DFT results

According to r2SCAN+rVV10, Tl2SbCl5 (space group C2) has a convex hull distance ΔE_hull of 73 meV/atom, a cohesive energy of 2.87 eV atom⁻¹, a density of 4.26 g cm⁻³ and a DFT+SOC formation energy of -1.057 eV atom⁻¹.
At the r2SCAN+rVV10 level, orthorhombic Cl1 O1 Tl1 (space group Pmmn) shows a convex hull distance ΔE_hull of 0.0 meV/atom, a cohesive energy of 3.06 eV atom⁻¹, a density of 6.78 g cm⁻³ and a DFT+SOC formation energy of -0.856 eV atom⁻¹.
At the DFT-r2SCAN level, AgSeO4 (space group C2/c) shows a convex hull distance ΔE_hull of 19 meV/atom, a cohesive energy of 3.27 eV atom⁻¹ and a density of 4.48 g cm⁻³.
According to r2SCAN+rVV10, trigonal Ba3 Po2 Se1 (space group P-3m1) has a convex hull distance ΔE_hull of 19 meV/atom, a cohesive energy of 4.40 eV atom⁻¹, a density of 5.96 g cm⁻³ and a DFT+SOC formation energy of -1.957 eV atom⁻¹.
According to r2SCAN+rVV10, Sn2IBr3 (space group C2/m) has a convex hull distance ΔE_hull of 34 meV/atom, a cohesive energy of 2.87 eV atom⁻¹, a density of 4.81 g cm⁻³ and a DFT+SOC formation energy of -0.712 eV atom⁻¹.
According to r2SCAN+rVV10, monoclinic Cs2 Pb1 S4 U1 (space group P2/m) has a convex hull distance ΔE_hull of 0.0 meV/atom, a cohesive energy of 4.34 eV atom⁻¹, a density of 5.67 g cm⁻³ and a DFT+SOC formation energy of -1.436 eV atom⁻¹.
According to r2SCAN+U, trigonal Ac1 Hf1 O6 U1 (space group P-31c) has a convex hull distance ΔE_hull of 60 meV/atom and a density of 8.42 g cm⁻³.
At the r2SCAN+rVV10 level, C10H4F2I2N2 (space group C2/c) shows a convex hull distance ΔE_hull of 340 meV/atom, a cohesive energy of 5.13 eV atom⁻¹, a density of 2.60 g cm⁻³ and a DFT+SOC formation energy of -0.092 eV atom⁻¹.
At the DFT-r2SCAN level, orthorhombic Ag1 Ho1 S4 Zr1 (space group Imma) (remark: 4f levels left out) shows a convex hull distance ΔE_hull of 0.0 meV/atom and a density of 4.97 g cm⁻³.
At the DFT-r2SCAN level, monoclinic Ag2 O3 Ti1 (space group C2/c) shows a convex hull distance ΔE_hull of 9 meV/atom, a cohesive energy of 4.89 eV atom⁻¹ and a density of 6.48 g cm⁻³.
According to DFT-r2SCAN, RbNp(AsO4)2 (space group R-3) has a convex hull distance ΔE_hull of 11 meV/atom, a cohesive energy of 4.82 eV atom⁻¹, a density of 4.75 g cm⁻³ and a DFT+SOC formation energy of -2.012 eV atom⁻¹.
At the r2SCAN+U+rVV10 level, MnInIBr4 (space group C2/m) shows a convex hull distance ΔE_hull of 120 meV/atom, a density of 4.05 g cm⁻³ and a DFT+SOC formation energy of -0.914 eV atom⁻¹.